Within PBE, NaReSiN$_4$ [I-4] is found to have a calculated density of 4.30 g/cm³, a decomposition energy ΔE$_d$ (compound minus competing phases) of 79 meV atom⁻¹ and a cohesive energy of the solid of 5.34 eV per atom.